Calculated properties

formula	space group	method	r2SCAN gap with the coupling [eV]	measured
wurtzite-stannite Cu$_{2}$HgGeS$_{4}$	No. 31	r²SCAN+SOC	0.34	band gap = 1.6 eV (high-temperature orthorhombic)
C22H30O4S2Si2	P-1	r²SCAN+SOC	2.58	-